Calculated properties

## AgMnF5 in P-1
r2SCAN+U results
4d orbital population per Ag atom (occupied states): 9.5
mean energy of the filled silver 4d states measured from the Fermi level: -1.89 eV
3d orbital population per Mn atom (occupied states): 4.7
mean energy of the filled manganese 3d states measured from the Fermi level: -4.52 eV
2p orbital population per F atom (occupied states): 5.6
mean energy of the filled fluorine 2p states measured from the Fermi level: -4.10 eV

## Cl2CsF8Rb in I-4
r²SCAN results
5p orbital population per Cs atom (occupied states): 6.0
cesium 5p band centre (filled states only, valence band top at zero): -5.77 eV
4p orbital population per Rb atom (occupied states): 6.0
rubidium 4p band centre (filled states only, valence band top at zero): -8.33 eV
3p orbital population per Cl atom (occupied states): 3.5
chlorine 3p band centre (filled states only, valence band top at zero): -4.67 eV

## C7H9N3S in P2_1/c
r2SCAN+rVV10 results
3p orbital population per S atom (occupied states): 4.4
sulfur 3p band centre (filled states only, valence band top at zero): -1.20 eV

## Ga2IrRu in Fm-3m
r²SCAN results
4d orbital population per Ru atom (occupied states): 7.5
mean energy of the filled ruthenium 4d states measured from the Fermi level: -2.13 eV
5d orbital population per Ir atom (occupied states): 8.1
mean energy of the filled iridium 5d states measured from the Fermi level: -2.97 eV
4s orbital population per Ga atom (occupied states): 0.9
mean energy of the filled gallium 4s states measured from the Fermi level: -7.90 eV

## MgTiAu2 in Fm-3m
r²SCAN results
3d orbital population per Ti atom (occupied states): 3.0
mean energy of the filled titanium 3d states measured from the Fermi level: -1.87 eV
5d orbital population per Au atom (occupied states): 9.7
mean energy of the filled gold 5d states measured from the Fermi level: -5.20 eV

## CdCr2SeS3 in Imm2
r²SCAN results
3p orbital population per S atom (occupied states): 4.8
sulfur 3p band centre (filled states only, valence band top at zero): -2.86 eV

## C2Mn3Zn in P6_3/mmc
r²SCAN results
3d orbital population per Mn atom (occupied states): 5.6
mean energy of the filled manganese 3d states measured from the Fermi level: -3.09 eV
3d orbital population per Zn atom (occupied states): 10
mean energy of the filled zinc 3d states measured from the Fermi level: -7.34 eV
2p orbital population per C atom (occupied states): 3.4
mean energy of the filled carbon 2p states measured from the Fermi level: -5.11 eV

## TlTa(PO4)2 in C2/m
r²SCAN results
6s orbital population per Tl atom (occupied states): 2.0
thallium 6s band centre (filled states only, valence band top at zero): -1.76 eV
6p orbital population per Tl atom (occupied states): 0.4
thallium 6p band centre (filled states only, valence band top at zero): -2.58 eV
5d orbital population per Ta atom (occupied states): 2.3
tantalum 5d band centre (filled states only, valence band top at zero): -5.12 eV

## GaNpO6Sr in P-31c
r²SCAN results
4s orbital population per Ga atom (occupied states): 0.5
gallium 4s band centre (filled states only, valence band top at zero): -6.12 eV
4p orbital population per Ga atom (occupied states): 0.7
gallium 4p band centre (filled states only, valence band top at zero): -3.50 eV
6d orbital population per Np atom (occupied states): 1.7
neptunium 6d band centre (filled states only, valence band top at zero): -3.29 eV

## Tl2MgCoF6 in Fm-3m
r2SCAN+U results
6s orbital population per Tl atom (occupied states): 1.9
thallium 6s band centre (filled states only, valence band top at zero): -2.02 eV
6p orbital population per Tl atom (occupied states): 0.5
thallium 6p band centre (filled states only, valence band top at zero): -3.73 eV
3d orbital population per Co atom (occupied states): 7.1
cobalt 3d band centre (filled states only, valence band top at zero): -2.24 eV

## CuLa2RuZn in P2_1/m
r²SCAN results
3d orbital population per Cu atom (occupied states): 9.7
mean energy of the filled copper 3d states measured from the Fermi level: -3.17 eV
3d orbital population per Zn atom (occupied states): 10
mean energy of the filled zinc 3d states measured from the Fermi level: -7.40 eV

## CoIr3Si4Zr2 in P-4m2
r²SCAN results
3p orbital population per Si atom (occupied states): 2.9
mean energy of the filled silicon 3p states measured from the Fermi level: -4.36 eV

## Br5ClHfTl2 in I4mm
r2SCAN+rVV10 results
6s orbital population per Tl atom (occupied states): 2.0
thallium 6s band centre (filled states only, valence band top at zero): -3.47 eV
6p orbital population per Tl atom (occupied states): 0.7
5d orbital population per Hf atom (occupied states): 2.5
4p orbital population per Br atom (occupied states): 5.3
bromine 4p band centre (filled states only, valence band top at zero): -1.54 eV

## IrLa2Ni3Si4 in P4mm
r²SCAN results
5d orbital population per La atom (occupied states): 2.3
mean energy of the filled lanthanum 5d states measured from the Fermi level: -2.94 eV
4f orbital population per La atom (occupied states): 0.2
mean energy of the filled lanthanum 4f states measured from the Fermi level: -2.03 eV
3d orbital population per Ni atom (occupied states): 8.9
mean energy of the filled nickel 3d states measured from the Fermi level: -2.14 eV

## Al(HPO4)(H2PO4)·H2O in P2_1/c
r2SCAN+rVV10 results
2p orbital population per O atom (occupied states): 5.1
oxygen 2p band centre (filled states only, valence band top at zero): -3.10 eV

## ordered Zr0.75Ti0.25Te in Pmn2_1
r²SCAN results
4d orbital population per Zr atom (occupied states): 3.3
mean energy of the filled zirconium 4d states measured from the Fermi level: -2.41 eV
3d orbital population per Ti atom (occupied states): 3.0
mean energy of the filled titanium 3d states measured from the Fermi level: -1.70 eV
5s orbital population per Te atom (occupied states): 1.7
mean energy of the filled tellurium 5s states measured from the Fermi level: -12.48 eV

## Rb2K3InI6 in C2/m
r2SCAN+rVV10 results
5p orbital population per In atom (occupied states): 0.9
5p orbital population per I atom (occupied states): 5.7
iodine 5p band centre (filled states only, valence band top at zero): -1.51 eV

## O4Rb2Rh in C2/m
r²SCAN results
4p orbital population per Rb atom (occupied states): 6.0
rubidium 4p band centre (filled states only, valence band top at zero): -10.37 eV
4d orbital population per Rh atom (occupied states): 6.5
rhodium 4d band centre (filled states only, valence band top at zero): -5.81 eV
2p orbital population per O atom (occupied states): 4.8
oxygen 2p band centre (filled states only, valence band top at zero): -3.53 eV

## H2MgSc2 in I4/mmm
r²SCAN results
3d orbital population per Sc atom (occupied states): 2.1
mean energy of the filled scandium 3d states measured from the Fermi level: -1.92 eV
1s orbital population per H atom (occupied states): 1.3
mean energy of the filled hydrogen 1s states measured from the Fermi level: -5.90 eV

## C8H9NO6 in P-1
r2SCAN+rVV10 results
2p orbital population per C atom (occupied states): 2.5
carbon 2p band centre (filled states only, valence band top at zero): -5.75 eV
1s orbital population per H atom (occupied states): 0.6
hydrogen 1s band centre (filled states only, valence band top at zero): -6.88 eV
2p orbital population per O atom (occupied states): 4.7
oxygen 2p band centre (filled states only, valence band top at zero): -4.38 eV

## Mo6Se8Tl in R-3
r²SCAN results
6s orbital population per Tl atom (occupied states): 1.9
mean energy of the filled thallium 6s states measured from the Fermi level: -4.79 eV
6p orbital population per Tl atom (occupied states): 1.0
4d orbital population per Mo atom (occupied states): 5.2
mean energy of the filled molybdenum 4d states measured from the Fermi level: -2.43 eV
4p orbital population per Se atom (occupied states): 4.4

## In12PtY4 in Im-3m
r²SCAN results
4d orbital population per Y atom (occupied states): 2.2
mean energy of the filled yttrium 4d states measured from the Fermi level: -2.30 eV
5d orbital population per Pt atom (occupied states): 9.0
mean energy of the filled platinum 5d states measured from the Fermi level: -3.88 eV
5s orbital population per In atom (occupied states): 1.1
mean energy of the filled indium 5s states measured from the Fermi level: -5.87 eV

## Cs2K(CO3)2 in C2/m
r²SCAN results
2p orbital population per O atom (occupied states): 4.8
mean energy of the filled oxygen 2p states measured from the Fermi level: -3.14 eV

## As3La8SbTe4 in R-3m
r2SCAN+rVV10 results
5d orbital population per La atom (occupied states): 2.1
4f orbital population per La atom (occupied states): 0.2
mean energy of the filled lanthanum 4f states measured from the Fermi level: -2.19 eV
5s orbital population per Sb atom (occupied states): 1.4
mean energy of the filled antimony 5s states measured from the Fermi level: -9.30 eV
5p orbital population per Sb atom (occupied states): 3.7